Formula & Symmetry & Case & Functional & Result \\
\hline
Mg4CoZn & No. 140 & - & r2SCAN + SOC & orbital moments (spins along c, Co) 0.080 μB; orbital moments (spins along a, Co) 0.080 μB \\
Mn6CoIr & No. 65 & - & DFT (r2SCAN) & states at Fermi level with spin-orbit coupling 0.56 per eV per atom; cohesive energy with spin-orbit coupling 4.02 eV/atom \\
BaYAuSi3 & Fmmm & - & DFT (r2SCAN) & field gradient Vzz (Ba) -3.21 ×10²¹ V/m²; field gradient's asymmetry (Ba) 0.90; quadrupole coupling size (Ba) 18.3 MHz; highest NQR line (Ba) 10.3 MHz; field gradient Vzz (Y) -2.30 ×10²¹ V/m²; field gradient's asymmetry (Y) 0.55 \\
Sr2MnHfO6 & No. 12 & 300 K & r2SCAN+U & frequency below which heat is carried in 100 nm grains (50%) 149 cm-1; frequency below which heat is carried in 100 nm grains (90%) 386 cm-1 \\
K2CN2 & C2/m & - & DFT (r2SCAN) & rms displacement at 298 K (K, a) 0.131 Å; rms displacement at 298 K (K, b) 0.143 Å; rms displacement at 298 K (K, c) 0.138 Å; rms displacement at 298 K (C, a) 0.111 Å; rms displacement at 298 K (C, b) 0.116 Å; rms displacement at 298 K (C, c) 0.120 Å \\
Hf3SnO8 & P2 & Hf vacancy, site 1a at 0 0 0 & hybrid DFT (HSE06) & transition level above valence band (+4/+3) 0.08 eV; transition level below conduction band (+4/+3) 5.43 eV; transition level above valence band (+1/-1) 1.75 eV; transition level below conduction band (+1/-1) 3.75 eV; transition level above valence band (-1/-4) 2.08 eV; transition level below conduction band (-1/-4) 3.43 eV \\
La2BiSe & No. 166 & - & r2SCAN+rVV10 & quadrupole coupling size (Bi) 34.6 MHz; highest NQR line (Bi) 5.76 MHz; field gradient Vzz (Se) -2.42 ×10²¹ V/m²; field gradient's asymmetry (Se) 0.00 \\
Nb3Rh & No. 223 & (001)-plane biaxial strain: +1.5%, cell clamped out of plane & PET-MAD-S 1.6 (machine-learned potential) & energy relative to the unstrained cell 10.54 meV/atom; mean in-plane stress, positive in tension 6.359 GPa \\